First-principles data

According to r2SCAN+rVV10, In₂CrTe₄ in P3̄m1 (evaluated at temperature T = 300 K) has a frequency ω at which the normalized cumulative κL of 100 nm grains reaches 50% of 42 1/cm and a frequency ω at which the normalized cumulative κL of 100 nm grains reaches 90% of 66 1/cm.
At the r²SCAN level, CaMnSn in P4/nmm (evaluated at temperature T = 300 K) shows a frequency ω at which the normalized cumulative κL of 100 nm grains reaches 50% of 65 1/cm and a frequency ω at which the normalized cumulative κL of 100 nm grains reaches 90% of 160 1/cm.